DFT results

r²SCAN+rVV10, from the Fermi surface gives LiHf3Se6 [P-3m1, #164] a mean plasma energy ħω_p of 2.70 eV.

r²SCAN, from the Fermi surface gives Zr4Ru [I4/m] a mean plasma energy ħω_p of 4.18 eV.

r²SCAN+rVV10, from the Fermi surface predicts that Sr2PtAu [Fm-3m, #225] has a mean plasma energy ħω_p of 5.30 eV.

r²SCAN+rVV10, from the Fermi surface predicts that HgIn [R-3m, #166] has a mean plasma energy ħω_p of 9.28 eV.

r²SCAN, from the Fermi surface gives Sc5TiN6 [C2/m, #12] a mean plasma energy ħω_p of 3.95 eV.

r²SCAN+rVV10, from the Fermi surface predicts that Ba6Bi3O2 [I4/mmm, #139] has a mean plasma energy ħω_p of 1.58 eV.

r²SCAN, from the Fermi surface gives KTa3S6 [P-62m] a mean plasma energy ħω_p of 2.49 eV.

r²SCAN+rVV10, from the Fermi surface gives Sn3AsTe2 [P-3m1] a mean plasma energy ħω_p of 4.70 eV.

r²SCAN, from the Fermi surface predicts that Sc5Ru [Cmmm, #65] has a mean plasma energy ħω_p of 1.99 eV.